r2SCAN+rVV10 predicts that cubic ZrRu(100) covered by monoclinic Ni5Ge3(100) has a work per unit area to separate the interface into two free surfaces of 4.43 J m-2, a minimum distance across the interface d_min of 2.53 Å and a contact potential difference Φ(film) − Φ(substrate) of 0.63 eV.
r2SCAN+rVV10 gives hexagonal GaN(11-20) covered by trigonal Si3N4(10-10) a work per unit area to separate the interface into two free surfaces of 2.42 J m-2, a minimum distance across the interface d_min of 1.83 Å and an interfacial dipole energy of 2.17 eV.
r2SCAN+rVV10 gives P63/mmc TaS2(0001) on R-3 MgPSe3(0001) (remark: this method failed a lab check: work of separation) a work per unit area to separate the interface into two free surfaces of 0.292 J m-2.
r2SCAN+rVV10 gives Pnma SnSe(100) on R-3c Al2O3(01-12), fit 2 a work per unit area to separate the interface into two free surfaces of 0.480 J m-2, a minimum distance across the interface d_min of 2.70 Å and an interfacial dipole energy of 0.178 eV.
r2SCAN+rVV10 gives rhombohedral In6WO12(0001) covered by cubic Rb2S(111) a work per unit area to separate the interface into two free surfaces of 0.357 J m-2, a minimum distance across the interface d_min of 2.91 Å and an interfacial dipole energy of -1.63 eV.
r2SCAN+rVV10 gives monoclinic MnPS3(001) covered by monoclinic La2Si2O7(001) a work per unit area to separate the interface into two free surfaces of 0.440 J m-2, a minimum distance across the interface d_min of 1.69 Å and an interfacial dipole energy of -1.20 eV.
r2SCAN+rVV10 gives P63/mmc MoS2(0001) on P63mc GaN(0001)A a work per unit area to separate the interface into two free surfaces of 0.634 J m-2, a minimum distance across the interface d_min of 1.59 Å and an interfacial dipole energy of 0.0874 eV.
r2SCAN+rVV10 predicts that cubic BN(110) covered by cubic In2O3(110) has a work per unit area to separate the interface into two free surfaces of 2.13 J m-2, a minimum distance across the interface d_min of 1.48 Å and an interfacial dipole energy of -2.15 eV.
r2SCAN+rVV10 predicts that tetragonal BaTiO3(210) covered by tetragonal SnO(001) has a work per unit area to separate the interface into two free surfaces of 0.561 J m-2, a minimum distance across the interface d_min of 2.16 Å and an interfacial dipole energy of 2.22 eV.
r2SCAN+rVV10 predicts that cubic CdS(110) covered by cubic ScPd3(110) (remark: this method failed a lab check: work of separation) has a work per unit area to separate the interface into two free surfaces of 2.33 J m-2.
r2SCAN+rVV10 gives cubic AlSb(110) covered by face-centered cubic Au(111), coincidence cell 3 (remark: this method failed a lab check: work of separation) a work per unit area to separate the interface into two free surfaces of 1.41 J m-2.
r2SCAN+rVV10 gives cubic NiMnSb(110) covered by cubic HfB12(110) a work per unit area to separate the interface into two free surfaces of 2.69 J m-2, a minimum distance across the interface d_min of 2.06 Å and a contact potential difference Φ(film) − Φ(substrate) of 1.02 eV.
r2SCAN+rVV10 predicts that β-Zr2N2S(0001) covered by monoclinic NbSb2(10-1) (remark: this method failed a lab check: work of separation) has a work per unit area to separate the interface into two free surfaces of 0.44 J m-2.
r2SCAN+rVV10 gives cubic ZnS(110) covered by orthorhombic SiSe2(110) a work per unit area to separate the interface into two free surfaces of 0.27 J m-2, a minimum distance across the interface d_min of 2.79 Å and an interfacial dipole energy of -0.56 eV.
r2SCAN+rVV10 gives Fm-3m CaF2(110) on R-3m NaTmS2(10-14), fit 2 a work per unit area to separate the interface into two free surfaces of 1.03 J m-2, a minimum distance across the interface d_min of 2.22 Å and an interfacial dipole energy of -1.73 eV.
r2SCAN+rVV10 predicts that tetragonal Nb5Te4(110) covered by α-Al(111) has a work per unit area to separate the interface into two free surfaces of 0.953 J m-2, a minimum distance across the interface d_min of 2.79 Å and a contact potential difference Φ(film) − Φ(substrate) of 0.183 eV.
r2SCAN+rVV10 gives trigonal PtSe2(0001) covered by tetragonal Ta2B(211) a work per unit area to separate the interface into two free surfaces of 1.90 J m-2, a minimum distance across the interface d_min of 2.04 Å and a contact potential difference Φ(film) − Φ(substrate) of -0.30 eV.
r2SCAN+rVV10 gives cubic GaN(100) covered by tetragonal SrS2(001) a work per unit area to separate the interface into two free surfaces of 3.24 J m-2, a minimum distance across the interface d_min of 1.76 Å and an interfacial dipole energy of -1.86 eV.
r2SCAN+rVV10 predicts that P63/mmc Mg(10-10) on P63/mmc Zr(10-10), fit 2 has a work per unit area to separate the interface into two free surfaces of 2.15 J m-2, a minimum distance across the interface d_min of 2.90 Å and a contact potential difference Φ(film) − Φ(substrate) of -0.269 eV.
r2SCAN+rVV10 predicts that rhombohedral LaCuO2(01-12) covered by hexagonal CdSe(10-10) has a work per unit area to separate the interface into two free surfaces of 0.66 J m-2, a minimum distance across the interface d_min of 2.22 Å and an interfacial dipole energy of 1.19 eV.
r2SCAN+rVV10 gives cubic CdSe(110) covered by hexagonal K3Bi(10-10) a work per unit area to separate the interface into two free surfaces of 0.52 J m-2 and a minimum distance across the interface d_min of 2.92 Å.
r2SCAN+rVV10 gives Cu(111) on Sr-ended SrVO3(001) (cubic perovskite structure) a reversible work per unit area to separate the interface into two free surfaces of 1.05 J m-2, an interfacial work of adhesion (bounded above by 2γ of the metal) of 1.05 J m-2 and a contact angle θ of 116 deg.
r2SCAN+rVV10 gives cubic TiW(100) [bcc (100)] covered by D8m W5Si3(100) a work per unit area to separate the interface into two free surfaces of 4.18 J m-2, a minimum distance across the interface d_min of 2.43 Å and a contact potential difference Φ(film) − Φ(substrate) of 0.55 eV.
r2SCAN+rVV10 predicts that α-Al(111) covered by hexagonal Be(0001) has a work per unit area to separate the interface into two free surfaces of 2.09 J m-2, a minimum distance across the interface d_min of 2.35 Å and a contact potential difference Φ(film) − Φ(substrate) of 1.35 eV.